DFT (r2SCAN) run on K2BaGe4 in P3m1 finished: unit-cell volume = 321.3 Å³, number of formula units Z = 1, volume per atom = 45.90 Å³
DFT (PBEsol) run on Sc5Ru4Rh in P4/mmm finished: unit cell volume (Z = 1) = 159.2 Å³
DFT (r2SCAN) run on Pt3Zn5Sn2 in P63/mmc finished: unit cell volume (20 atoms) = 357.6 Å³, volume per atom = 17.88 Å³
vdW-DF-cx run on Na2NiO2 in Cmc21 finished: volume of the conventional unit cell = 240.2 Å³, number of atoms in the cell = 20
vdW-DF-C09 run on BiSI (bismuth sulfoiodide) in P21/m finished: cell volume V (6 atoms) = 199.3 Å³
DFT (r2SCAN) run on Au5Ag2 in C2/c finished: volume of the unit cell (28 atoms) = 489.8 Å³, volume per atom = 17.49 Å³
DFT (PBE) run on Cu (copper) finished: conventional cell volume = 47.39 Å³, number of atoms in the cell = 4
DFT (r2SCAN) run on BaSiO3 (barium metasilicate) in P212121 finished: unit cell volume (Z = 4) = 321.6 Å³
DFT (r2SCAN) run on Al7P2As3Sb2 in R3m finished: conventional cell volume (hexagonal axes) = 1006 Å³, number of atoms in the cell = 42, volume per atom = 23.94 Å³
DFT (PBEsol) run on Cu3Ni3C2 in R32 finished: unit cell volume (hexagonal axes) = 241.7 Å³, number of formula units Z = 3
hybrid DFT (HSE06) run on K2Mg(SeO3)2 in R-3m finished: volume of the conventional unit cell (hexagonal axes, Z = 3) = 497.0 Å³
optB86b-vdW run on PbGe2Br3Cl3 in P1 finished: unit cell volume (9 atoms) = 263.7 Å³
DFT (PBE) run on InAl2P2As in I-4m2 finished: volume of the conventional unit cell (Z = 2) = 281.6 Å³
TM run on SrPt2Zn3 in P6/mmm finished: unit-cell volume = 107.8 Å³, number of formula units Z = 1
DFT (PBE) run on NiAs-type chromium monotelluride in P63/mmc finished: unit cell volume = 91.90 Å³, number of atoms in the cell = 4, volume per atom = 22.98 Å³
DFT (r2SCAN) run on Hf7Nb42Ge23 in Pm finished: volume of the conventional unit cell (Z = 1) = 1260 Å³